DFT results

crystal; space group; functional; remark; result
orthorhombic Co2Cu2Al; #44; PET-OMat-S (machine-learned potential); -; conventional cell volume (10 atoms) 117.8 Å³
orthorhombic CsAgO2; #63; r2SCAN+rVV10; -; conventional cell volume (Z = 4) 371.5 Å³
Ti2RuO7; P42/mnm; r2SCAN+rVV10; -; "unit cell volume (40 atoms) 445.6 Å³; volume per atom 11.14 Å³"
ZnMoO4; P-1; HSE06+D3; D3 may have made this false; "unit cell volume 508.3 Å³; number of formula units Z 6"
hexagonal BaPtZn; #194; HSE12; -; conventional cell volume (Z = 2) 159.0 Å³
CsYCdSe3; Cmcm; DFT-PBE; -; "unit cell volume (Z = 4) 788.6 Å³; volume per atom 32.86 Å³"
C2I4O2Pt2; C2/c; HSE06+D3(BJ); -; "volume of the unit cell (40 atoms) 1112 Å³; volume per atom 27.81 Å³"
trigonal HfV2N3; #164; DFT-r2SCAN; -; "volume of the conventional unit cell (6 atoms) 58.00 Å³; volume per atom 9.667 Å³"
CsPtUO6; Imma; DFT-r2SCAN; -; "volume of the unit cell (Z = 4) 604.1 Å³; volume per atom 16.78 Å³"
tetragonal mercury telluride; #136; DFT-r2SCAN; -; "unit cell volume (Z = 4) 301.0 Å³; volume per atom 37.62 Å³"
monoclinic Cd2HgZnSe4; #6; MACE-MPA-0 (machine-learned potential); -; "volume of the unit cell (8 atoms) 229.4 Å³; volume per atom 28.67 Å³"
cubic barium aluminum tantalate; #225; DFT-HSE06; -; unit cell volume (Z = 4) 503.5 Å³
Li2CuClBr2; P3m1; DFT (LDA); -; cell volume (Z = 1) 105.8 Å³
chalcopyrite BeGeAs2; -; r2SCAN0; -; "unit cell volume 310.6 Å³; number of atoms in the cell 16"
orthorhombic WNbMo2; #44; RPBE; -; "unit-cell volume 133.3 Å³; number of atoms in the cell 8"
Mg2Cd3Te5; R3m; DFT-HSE06; -; "unit-cell volume (hexagonal axes) 1041 Å³; number of formula units Z 3"
monoclinic CaSc2Te4; #10; r2SCAN+rVV10; -; "conventional cell volume 218.7 Å³; number of atoms in the cell 7"
cubic Mg3P; #221; rSCAN; -; "unit-cell volume 74.29 Å³; number of formula units Z 1"
cubic RuNi2Sn; #225; MACE-MPA-0 (machine-learned potential); -; "unit cell volume (Z = 4) 222.4 Å³; volume per atom 13.90 Å³"
trigonal Hf2MoN3; #164; DFT-r2SCAN; -; unit cell volume (6 atoms) 66.50 Å³
K2H6SiO6; R-3; DFT-r2SCAN; -; unit cell volume (hexagonal axes, Z = 3) 419.5 Å³
trigonal InGaSb2; #156; DFT (LDA); -; "volume of the conventional unit cell 123.0 Å³; number of formula units Z 1"
tetragonal Mn2ZrF8; #82; r2SCAN+U; -; "unit-cell volume 271.3 Å³; number of formula units Z 2"
Ti2ReGa; Fm-3m; DFT-r2SCAN; -; unit-cell volume (16 atoms) 243.2 Å³